Simulation summary

According to rev-vdW-DF2, ordered SnSe0.5S0.5 (P-1, no. 2) (m/n superlattice, m = 2, n = 2) has a CBM effective mass of 0.22 m0. At the r2SCAN+rVV10 level, LiK3Cs4Br8 (R-3m, no. 166) shows a CBM effective mass of 0.40 m0.